Simulation summary

compound & space group & theory & powder d [pm/V] & largest d with pump and harmonic polarised alike [pm/V] & Miller ratio [pm/V] \\
\hline
ordered Mg0.4Hg0.2Zn0.4Se & I-4m2, No. 119 & DFT-r2SCAN & 21.6 & 29.5 & 0.169 \\